Within SCAN+rVV10, oP10-chromium tetraboride is found to have a conventional cell volume (Z = 2) of 72.57 Å³.

Within LAK, rhombohedral STO (space group R3m) (remark: doubtful) is found to have a conventional cell volume (hexagonal axes) of 183.9 Å³ and a number of formula units Z of 3.

Within SCAN, tetragonal Sc3YAlN5 (space group I4mm) is found to have a conventional cell volume of 232.5 Å³ and a number of formula units Z of 2.

Within PET-OMAD-S (machine-learned potential), cubic ScRh3B (space group Pm-3m) is found to have a conventional cell volume (5 atoms) of 67.32 Å³ and a volume per atom of 13.46 Å³.